Calculations on C$_{14}$H$_8$N$_2$O$_2$ (P2$_1$/c) with r2SCAN+rVV10 yield a volume of the conventional unit cell (52 atoms) of 507.0 Å³ and a volume per atom of 9.750 Å³.
Calculations on C1b MgAgAs with PET-OMAD-S (machine-learned potential) yield a cell volume V of 238.2 Å³, a number of atoms in the cell of 12 and a volume per atom of 19.85 Å³.
Calculations on Sc$_2$SbS (C2/m) with AM05 yield a conventional cell volume of 164.8 Å³, a number of formula units Z of 2 and a volume per atom of 20.60 Å³.
Calculations on HfTaC2 (R-3m) with TPSS yield a volume of the unit cell (hexagonal axes, Z = 6) of 282.9 Å³ and a volume per atom of 11.79 Å³.